First-principles data

[r²SCAN] Mg₃InN₃ in R3m, #160: total magnetic moment = 0.00 μB/formula unit
[r²SCAN] CaHgPb in P63/mmc: total magnetic moment = 0.00 μB/formula unit
[optPBE-vdW] VTaGe in P-62m, #189: total magnetic moment = 1.08 μB/formula unit
[PBEsol] TaTi3Mn8Al4 in Pm-3m (remark: another spin order may be lower): total magnetic moment = 10.86 μB/formula unit
[r²SCAN] V₂Ru₃Si in Cmmm, #65: total magnetic moment = 1.65 μB/formula unit
[r²SCAN] Zn2RhO4 in P4122: total magnetic moment = 1.00 μB/formula unit
[HSEsol] CsCdSb in P63/mmc: total magnetic moment = 0.00 μB/formula unit
[r2SCAN+rVV10] Fe3VS4 in Cc: total magnetic moment = 0.00 μB/formula unit
[r2SCAN+rVV10] Ba₈CdSnSb₆O₂₄ in I-4m2, #119: total magnetic moment = 0.00 μB/formula unit
[PBEsol] Co₅Cu₄Ge₂Sb in P3m1, #156 (remark: another spin order may be lower): total magnetic moment = 4.04 μB/formula unit
[r²SCAN] W₂MoC₃ in P6₃/mmc, #194: total magnetic moment = 0.00 μB/formula unit
[r2SCAN+rVV10] SeO₂ in P4₂/mbc, #135: total magnetic moment = 0.00 μB/formula unit
[r²SCAN] Hf₃CoSi₃ in Cmcm, #63: total magnetic moment = 0.00 μB/formula unit
[r²SCAN] BaGdO₃ in R-3c, #167: total magnetic moment = 6.0 μB/formula unit
[r²SCAN] KAt in Pm-3m, #221: total magnetic moment = 0.00 μB/formula unit
[r²SCAN] Y₂P₄O₁₃ in C222₁, #20: total magnetic moment = 0.00 μB/formula unit
[r2SCAN+U] Ni₂ZrO₄ in P1, #1: total magnetic moment = 0.36 μB/formula unit
[r²SCAN] Bi₁₅CuTi₁₅MoO₅₆ in C2, #5: total magnetic moment = 0.00 μB/formula unit
[r²SCAN] KLuO2 in P63/mmc: total magnetic moment = 0.00 μB/formula unit
[HSE06] NaFeSb₂O₆ in R3, #146 (remark: not the ground state): total magnetic moment = 5.0 μB/formula unit
[HSE06] MnPdNi in P-6m2, #187 (remark: another spin order may be lower): total magnetic moment = 5.40 μB/formula unit
[r²SCAN] YNi₄P₃ in P4/mmm, #123: total magnetic moment = 0.00 μB/formula unit
[PBE] BaOsPdAs₂ in I4/mmm, #139: total magnetic moment = 0.00 μB/formula unit
[r²SCAN] Ca₃Al in Pnma, #62 (remark: the magnetic order is undecided): total magnetic moment = 1.0 μB/formula unit
[PBE] Co₂Be₇Si₂ in Cm, #8: total magnetic moment = 0.00 μB/formula unit
[r²SCAN] NaCu₂S₂ in I4/mmm, #139: total magnetic moment = 0.00 μB/formula unit
[PBE] PtCdIn in R-3m, #166: total magnetic moment = 0.00 μB/formula unit
[mBEEF] FeO in Fm-3m, #225 (remark: other calculations of this phase find no net moment): total magnetic moment = 4.0 μB/formula unit
[PBEsol] Mo₃C₂ in R-3c, #167: total magnetic moment = 0.00 μB/formula unit
[rVV10] NiRe₂O₈ in P-3m1, #164: total magnetic moment = 2.00 μB/formula unit
[PBE] NdAgAs2 in P4/nmm (remark: 4f moments left out): total magnetic moment = 0.00 μB/formula unit
[r²SCAN] Pd₃Co in C2/c, #15 (remark: another spin order may be lower): total magnetic moment = 3.09 μB/formula unit